First-principles data

HSE run on CuCd2GaTe4 (space group I-42m) finished: double refraction at 248 nm calculated from HSE06 hybrid-functional bands = 0.103, refractive index n at 248 nm from the HSE06 band structure = 2.95